[DFT (PBEsol)] Pd5Sn (Cmme): cell volume = 366.8 Å³, number of atoms in the cell = 24
[DFT (PBEsol)] layered LiMoO2 (R-3m): volume of the unit cell (hexagonal axes, Z = 3) = 105.6 Å³
[r2SCAN meta-GGA] AuMgSb (F4̄3m, #216): unit-cell volume (12 atoms) = 271.3 Å³, volume per atom = 22.61 Å³
[DFT (PBEsol)] Cr₃GaH (Pm3̄m, #221): unit cell volume = 50.40 Å³, number of formula units Z = 1
[r2SCAN meta-GGA] LuO(OH) (Pmn21): unit cell volume = 86.96 Å³, number of formula units Z = 2, volume per atom = 10.87 Å³
[r²SCAN+rVV10] FeMo₃V₄ (Fmmm, #69): unit cell volume (32 atoms) = 434.8 Å³, volume per atom = 13.59 Å³
[r2SCAN meta-GGA] TiRuO4 (Cmmm): volume of the unit cell (Z = 2) = 126.6 Å³
[EAM (force field)] PdTiZr (I4mm, #107) (remark: doubtful: it relaxed to a cell whose proportions differ from the given one's by over 8%): unit cell volume = 113.1 Å³, number of formula units Z = 2
[Stillinger-Weber (force field)] Cd2SeTe (R3m): cell volume V (hexagonal axes) = 368.8 Å³, number of formula units Z = 3
[DFT (PBE)] Nb₂RuV (P4/mmm, #123): unit-cell volume (Z = 1) = 63.20 Å³, volume per atom = 15.80 Å³
[rVV10] AlBCTe (P3m1, #156): volume of the unit cell = 63.29 Å³, number of formula units Z = 1
[r2SCAN meta-GGA] NaTaH4 (R-3m): conventional cell volume (hexagonal axes, 18 atoms) = 160.9 Å³